Computed values

CuPt-ordered InGaP2 (R3m), holes by r2SCAN + SOC => largest ratio of power factor to scattering time at 300 K with a thermopower of at least 100 μV/K in magnitude 9.1 ×10¹⁰ W/(m K² s), largest ratio of power factor to scattering time at 600 K with a thermopower of at least 100 μV/K in magnitude 32 ×10¹⁰ W/(m K² s)
YWN$_{3}$ (C2/c), conduction-band electrons by HSE06 + SOC => peak relaxation-time-normalized power factor at 300 K 15 ×10¹⁰ W/(m K² s), peak relaxation-time-normalized power factor at 600 K 22 ×10¹⁰ W/(m K² s), peak relaxation-time-normalized power factor at 900 K 26 ×10¹⁰ W/(m K² s)